Calculations on RbTaO2Cl2 (P4/mmm) (gap: G0W0) with the Bethe-Salpeter equation (on r2SCAN's bands) yield a binding energy of the lowest singlet exciton by the Bethe-Salpeter equation of 0.990 eV, a height of the first bright exciton above the lowest singlet of 342 meV, a best-polarised oscillator strength of the first bright exciton of 14.7 per nm³ and a height of the lowest singlet exciton above the lowest triplet of 18.5 meV.
Calculations on the Cu(111) surface under +1% strain at 300 °C and 500 Pa with RPBE (remark: counted from water less hydrogen) yield an energy of adsorbed O of 0.99 eV.
Calculations on orthorhombic La$_{2}$Ru$_{2}$Ge (Immm, No. 71) with r²SCAN yield a density of 8.45 g/cm³, an energy above competing phases of 121 meV/atom, a cohesive energy of 5.29 eV/atom and a states at Fermi level of 0.85 per eV per atom.
With LAK, we obtain for rhombohedral KYO$_{2}$ (R$\bar{3}$m, No. 166) (remark: doubtful: it includes the strain energy of another functional's geometry) a formation energy of -3.08 eV/atom.